Simulation summary

r2SCAN predicts that rubidium potassium rhenium hydride (RbKReH<sub>9</sub>) [Pnma, No. 62] has a formation energy relative to the convex hull of 10 meV atom⁻¹, a cohesion energy of 2.83 eV/atom, a mass density of 3.40 g/cc and an E<sub>form</sub> (SOC) of -0.306 eV/atom.

r2SCAN gives Sr3Sc(BO3)3 [R-3] a formation energy relative to the convex hull of 0.0 meV atom⁻¹, a cohesion energy of 6.53 eV/atom and a mass density of 4.13 g/cc.

In experiments on Pb(NH3)2Cl2 (phase not stated), the formation enthalpy is -544.8 kJ/mol, or -0.51332 eV/atom. r2SCAN+rVV10 predicts that Pb(NH$_{3}$)$_{2}$Cl$_{2}$ [C2/m, No. 12] has a formation energy relative to the convex hull of 9 meV atom⁻¹, a cohesion energy of 3.34 eV/atom, a mass density of 3.11 g/cc and an E<sub>form</sub> (SOC) of -0.647 eV/atom.

r2SCAN+rVV10 predicts that RbLuTe2 [P63/mmc] has a formation energy relative to the convex hull of 0.0 meV atom⁻¹, a cohesion energy of 4.17 eV/atom, a mass density of 6.04 g/cc and an E<sub>form</sub> (SOC) of -1.554 eV/atom.

r2SCAN+rVV10 predicts that potassium beryllium chloride (K<sub>3</sub>BeCl<sub>5</sub>) [I4/mcm, No. 140] has a formation energy relative to the convex hull of 0.0 meV atom⁻¹, a cohesion energy of 3.62 eV/atom and a mass density of 2.23 g/cc.

r2SCAN+rVV10 predicts that Fr<sub>2</sub>SeCl<sub>6</sub> [Fm-3m, No. 225] has a formation energy relative to the convex hull of 0.0 meV atom⁻¹, a mass density of 4.41 g/cc and an E<sub>form</sub> (SOC) of -1.416 eV/atom.

r2SCAN+U gives PbFeZrP<sub>3</sub>O<sub>12</sub> [R3c, No. 161] a formation energy relative to the convex hull of 0.0 meV atom⁻¹, a mass density of 4.17 g/cc and an E<sub>form</sub> (SOC) of -2.568 eV/atom.

r2SCAN+rVV10 predicts that CsInGa2Cl8 [P-3] has a formation energy relative to the convex hull of 21 meV atom⁻¹, a cohesion energy of 3.22 eV/atom and a mass density of 2.99 g/cc.

r2SCAN predicts that K2NaAlH6 [Fm-3m] has a formation energy relative to the convex hull of 0.0 meV atom⁻¹, a cohesion energy of 2.38 eV/atom and a mass density of 1.71 g/cc.

r2SCAN gives KInMo2O8 [Pnma] a formation energy relative to the convex hull of 0.0 meV atom⁻¹, a cohesion energy of 5.24 eV/atom and a mass density of 4.11 g/cc.

r2SCAN+U predicts that CsMnHP3O10 [C2] has a formation energy relative to the convex hull of 0.0 meV atom⁻¹ and a mass density of 3.13 g/cc.

r2SCAN predicts that cesium rubidium aluminum fluoride (CsRb<sub>2</sub>AlF<sub>6</sub>) [R-3m, No. 166] has a formation energy relative to the convex hull of 39 meV atom⁻¹, a cohesion energy of 4.49 eV/atom and a mass density of 3.72 g/cc.

r2SCAN predicts that Li<sub>2</sub>ThAs<sub>2</sub>O<sub>8</sub> [P2<sub>1</sub>/c, No. 14] has a formation energy relative to the convex hull of 1 meV atom⁻¹, a cohesion energy of 5.20 eV/atom, a mass density of 5.14 g/cc and an E<sub>form</sub> (SOC) of -2.309 eV/atom.

r2SCAN+rVV10 gives Sn<sub>2</sub>GeS<sub>4</sub> [Cm, No. 8] a formation energy relative to the convex hull of 85 meV atom⁻¹, a cohesion energy of 3.72 eV/atom, a mass density of 3.88 g/cc and an E<sub>form</sub> (SOC) of -0.381 eV/atom.

r2SCAN+U predicts that GdNiO<sub>3</sub> (gadolinium nickelate) [Pnma, No. 62] has a formation energy relative to the convex hull of 0.0 meV atom⁻¹ and a mass density of 8.08 g/cc.

r2SCAN gives rubidium technetium fluoride (RbTcF<sub>6</sub>) [R-3m, No. 166] a formation energy relative to the convex hull of 0.0 meV atom⁻¹, a cohesion energy of 4.14 eV/atom and a mass density of 3.77 g/cc.

r2SCAN+U+rVV10 predicts that rubidium lithium cobalt iodide (RbLiCoI<sub>4</sub>) [P2<sub>1</sub>/m, No. 11] has a formation energy relative to the convex hull of 31 meV atom⁻¹, a mass density of 4.22 g/cc and an E<sub>form</sub> (SOC) of -0.967 eV/atom.

r2SCAN predicts that GaAl2(PO4)3 [C2] has a formation energy relative to the convex hull of 0.0 meV atom⁻¹, a cohesion energy of 5.69 eV/atom and a mass density of 2.93 g/cc.

r2SCAN+rVV10 predicts that Sc(OH)2Cl [P21/m] has a formation energy relative to the convex hull of 3 meV atom⁻¹, a cohesion energy of 4.87 eV/atom and a mass density of 3.06 g/cc.

r2SCAN+U gives RbFeOsO6 [P312] a formation energy relative to the convex hull of 115 meV atom⁻¹, a mass density of 4.87 g/cc and an E<sub>form</sub> (SOC) of -1.380 eV/atom.

r2SCAN+U+rVV10 gives potassium strontium vanadium chloride (KSrVCl<sub>6</sub>) [P-31c, No. 163] a formation energy relative to the convex hull of 49 meV atom⁻¹ and a mass density of 2.49 g/cc.

r2SCAN gives PbCaSiO<sub>5</sub> [C2/c, No. 15] a formation energy relative to the convex hull of 25 meV atom⁻¹, a cohesion energy of 5.36 eV/atom, a mass density of 5.67 g/cc and an E<sub>form</sub> (SOC) of -2.352 eV/atom.

r2SCAN+rVV10 predicts that C<sub>16</sub>H<sub>20</sub>CoN<sub>14</sub>S<sub>2</sub> [P-1, No. 2] has a formation energy relative to the convex hull of 216 meV atom⁻¹, a cohesion energy of 4.70 eV/atom and a mass density of 1.64 g/cc.

r2SCAN+rVV10 predicts that C6H8K2O8 [P21/c] has a formation energy relative to the convex hull of 140 meV atom⁻¹, a cohesion energy of 4.72 eV/atom and a mass density of 2.12 g/cc.

r2SCAN+rVV10 gives Cs2SiSe3 [C2/m] a formation energy relative to the convex hull of 0.0 meV atom⁻¹, a cohesion energy of 3.60 eV/atom and a mass density of 4.06 g/cc.

r2SCAN gives KNa3Au2P2 [Pm] a formation energy relative to the convex hull of 28 meV atom⁻¹, a cohesion energy of 2.76 eV/atom, a mass density of 5.04 g/cc and an E<sub>form</sub> (SOC) of -0.553 eV/atom.

r2SCAN gives β-cadmium uranate a formation energy relative to the convex hull of 0.0 meV atom⁻¹, a cohesion energy of 5.64 eV/atom, a mass density of 8.05 g/cc and an E<sub>form</sub> (SOC) of -2.694 eV/atom.

r2SCAN+rVV10 predicts that Ca<sub>3</sub>As<sub>2</sub>P [P-62m, No. 189] has a formation energy relative to the convex hull of 0.0 meV atom⁻¹, a cohesion energy of 4.01 eV/atom and a mass density of 3.30 g/cc.

r2SCAN+U predicts that BiCrSbO6 [P42nm] has a formation energy relative to the convex hull of 121 meV atom⁻¹, a mass density of 7.23 g/cc and an E<sub>form</sub> (SOC) of -1.588 eV/atom.

r2SCAN+rVV10 predicts that CsK2RhCl6 [Pmmn] has a formation energy relative to the convex hull of 75 meV atom⁻¹, a cohesion energy of 3.36 eV/atom and a mass density of 2.65 g/cc.

r2SCAN predicts that calcium copper oxide (CaCuO<sub>2</sub>) [Cmcm, No. 63] has a formation energy relative to the convex hull of 19 meV atom⁻¹, a cohesion energy of 4.91 eV/atom and a mass density of 4.52 g/cc.

r2SCAN+U+rVV10 predicts that C<sub>3</sub>H<sub>7</sub>MnNO<sub>6</sub> [Pna2<sub>1</sub>, No. 33] has a formation energy relative to the convex hull of 102 meV atom⁻¹ and a mass density of 2.06 g/cc.